{"formula": "Hf3NTi", "sg": "C2/m", "xc": "r²SCAN", "conventional cell volume [Å³]": 352.4, "number of formula units Z": 4}
{"formula": "RuSiTi", "sg": "Ima2", "xc": "r²SCAN", "conventional cell volume [Å³]": 507.6, "number of formula units Z": 12}
{"formula": "HfS2", "sg": "Fd-3m", "xc": "HSE06", "conventional cell volume [Å³]": 1118, "number of atoms in the cell": 48}
{"formula": "GaP", "sg": "P-6m2", "xc": "GFN1-xTB (tight binding)", "conventional cell volume (Z = 1) [Å³]": 38.99, "volume per atom [Å³]": 19.50}
{"formula": "MgMoO4", "sg": "R-3", "xc": "r²SCAN+rVV10", "conventional cell volume (hexagonal axes, 36 atoms) [Å³]": 487.4}
{"formula": "Cr3GeV2", "sg": "P63/mmc", "xc": "r²SCAN", "conventional cell volume (12 atoms) [Å³]": 151.8, "volume per atom [Å³]": 12.65}
{"formula": "Ag4O12Si3Zr2", "sg": "R-3c", "xc": "r²SCAN", "conventional cell volume (hexagonal axes) [Å³]": 1671, "number of formula units Z": 6, "volume per atom [Å³]": 13.26}
{"formula": "GaMo6Sb", "sg": "Pm-3", "xc": "PET-OMAD-S (machine-learned potential)", "conventional cell volume (Z = 1) [Å³]": 124.0}
{"formula": "Ga6PSb5", "sg": "Pmm2", "xc": "PET-OMat-S (machine-learned potential)", "conventional cell volume [Å³]": 339.8, "number of atoms in the cell": 12}
{"formula": "Cl6MnPbV", "sg": "P-31c", "xc": "r²SCAN+U+rVV10", "conventional cell volume [Å³]": 450.0, "number of formula units Z": 2}
{"formula": "Cl8Hg2K2Pd", "sg": "C2/m", "xc": "SevenNet-l3i5 (machine-learned potential)", "conventional cell volume [Å³]": 782.1, "number of atoms in the cell": 26}
{"formula": "CuIrNi2", "sg": "P4/mmm", "xc": "PBE", "conventional cell volume [Å³]": 48.69, "number of formula units Z": 1}
{"formula": "AlGaO3", "sg": "R-3", "xc": "r²SCAN", "conventional cell volume (hexagonal axes) [Å³]": 271.7, "number of formula units Z": 6, "volume per atom [Å³]": 9.058}
{"formula": "BiSbSe2Te", "sg": "P21/m", "xc": "LDA", "conventional cell volume [Å³]": 281.6, "number of atoms in the cell": 10, "volume per atom [Å³]": 28.16}
{"formula": "MgOY", "sg": "Cmce", "xc": "r²SCAN", "conventional cell volume [Å³]": 504.0, "number of formula units Z": 8, "volume per atom [Å³]": 21.00}
{"formula": "InPdTi", "sg": "P63/mmc", "xc": "HSE06", "conventional cell volume (6 atoms) [Å³]": 103.1, "volume per atom [Å³]": 17.18}